DFT results

crystal  symmetry  case  method  binding energy from the valence band top [eV]
orthorhombic YF3  Pnma  F 1s core level  hybrid DFT (HSE06)  679.08